Simulation summary

formula & space group & theory & result \\
\hline
In₅Ti₂Cl₁₂ & C2/m & r2SCAN+U+rVV10 & occupied Cl 3p band centre relative to the VBM -4.36 eV \\
iron thiogallate (FeGa₂S₄) & I4̄ & r2SCAN & occupied S 3p band centre relative to the VBM -3.58 eV \\
Cs2TeI4Cl2 & I4/mmm & r2SCAN+rVV10 & occupied I 5p band centre relative to the VBM -1.37 eV; number of electrons in occupied 3p states per Cl atom 5.5; occupied Cl 3p band centre relative to the VBM -2.33 eV \\
TlMnVBr6 & C2 & r2SCAN+U+rVV10 & occupied V 3d band centre relative to the VBM -2.08 eV; number of electrons in occupied 4p states per Br atom 5.5; occupied Br 4p band centre relative to the VBM -2.42 eV \\
K3GaBi2 & Ibam & r2SCAN+rVV10 & occupied Bi 6s band centre relative to the VBM -10.05 eV; number of electrons in occupied 6p states per Bi atom 4.1; occupied Bi 6p band centre relative to the VBM -1.14 eV \\
LiNiPaS3 & P21/m & r2SCAN & occupied S 3p band centre relative to the VBM -4.09 eV \\